Calculated properties

Y8C2Se3S in C2/m / DFT (r2SCAN) / V/N: 24.4 Å3/atom
CdZn3S3Se in R3m / SevenNet-0 (machine-learned potential) / elastic constant C44: 19.98 GPa / isotropic Poisson ratio (VRH): 0.334 / polycrystalline P-wave velocity: 4.556 km/s / transverse sound velocity v_t of the polycrystalline aggregate: 2.277 km/s / Debye temperature (elastic): 269.5 K
6-manganese tetraphosphide, electrons / r2SCAN + SOC (remark: The undoped crystal's own electrons and holes change the coefficient by 10 μV/K or more up to 10¹⁸ per cm³ at 600 K and up to 10²⁰ at 900 K, and the second set's often at heavier doping and lower temperature too. Those values, of which some even have their sign reversed, hang on the gap, and on giving electrons and holes the same relaxation time. r2SCAN usually makes a gap too narrow) / maximum power factor per unit relaxation time (PF/τ) at 300 K: 8.8 ×10¹⁰ W/(m K² s)
Si85C7H8 glass (at.%, mass density 2.114 g cm⁻³) / r2SCAN+rVV10 (remark: a learned potential made the glass) / Young's modulus: 97.546 GPa / average bond length d_avg: 2.322 angstrom / energy of formation from the elements: 0.296 eV/atom / pressure P: -2.687 GPa